Calculated properties

Compound, Space group, Case, Method, Result
rhombohedral Ba₃Lu₄O₉, "R32, no. 155", "Ba 3d core electrons, reference: barium, in space group 229", DFT-r2SCAN, binding energy from the valence band top 778.77 eV; binding energy shift -1.73 eV; initial state part of the shift -3.49 eV; screening part of the shift 1.76 eV
orthorhombic Cu₂HgSiS₄, "Pmn2₁, no. 31", "S 2p core electrons, reference: 2H-TaS2, in space group 194", DFT-r2SCAN, binding energy from the valence band top 162.25 eV; binding energy shift 1.44 eV; initial state part of the shift 0.95 eV; screening part of the shift 0.49 eV
cadmoselite (CdSe), -, Cd 3d5/2 core electrons, DFT-HSE06, binding energy from the valence band top 401.70 eV
rhombohedral ordered GeTe₀.₇₅Se₀.₂₅, "R3m, no. 160", Te 3d5/2 core electrons, DFT-HSE06, binding energy from the valence band top 569.66 eV
rhombohedral Sr₄IrO₆, "R3̄c, no. 167", Sr 3d5/2 core electrons, DFT-HSE06, binding energy from the valence band top 130.68 eV
hexagonal ordered W₀.₂₅Mo₀.₇₅S₂, "P6̄m2, no. 187", "S 2p core electrons, reference: 2H-TaS2, in space group 194", DFT-r2SCAN, binding energy from the valence band top 161.91 eV; binding energy shift 1.10 eV; initial state part of the shift 0.85 eV; screening part of the shift 0.24 eV
AgCd2GaS4, Pmn21, Cd 3d5/2 core level, DFT-HSE06, binding energy from the valence band top 401.67 eV
chalcopyrite AgAlS2, I-42d, Al 2p3/2 core level, DFT-HSE06, binding energy from the valence band top 72.86 eV
rhombohedral Ba₂SrWO₆, "R3̄, no. 148", "Ba 3d core electrons, reference: barium, in space group 229", DFT-r2SCAN, binding energy from the valence band top 778.27 eV; binding energy shift -2.23 eV; initial state part of the shift -4.06 eV; screening part of the shift 1.84 eV
alpha-Cu₂V₂O₇, -, V 2p3/2 core electrons, DFT-HSE06, binding energy from the valence band top 514.09 eV
monoclinic Ga₇BN₈, "Cm, no. 8", "N 1s core electrons, reference: TiN, in space group 225", DFT-r2SCAN, binding energy from the valence band top 395.80 eV; binding energy shift -1.37 eV; initial state part of the shift -2.31 eV; screening part of the shift 0.94 eV
zinc-blende Ge₀.₅Si₀.₅, -, "Si 2p core electrons, reference: silicon, in space group 227", DFT-r2SCAN, binding energy from the valence band top 99.21 eV; binding energy shift 0.42 eV; initial state part of the shift 0.58 eV; screening part of the shift -0.15 eV
orthorhombic Mg₂CdS₃, "Fdd2, no. 43", Mg 2p3/2 core electrons, DFT-HSE06, binding energy from the valence band top 48.45 eV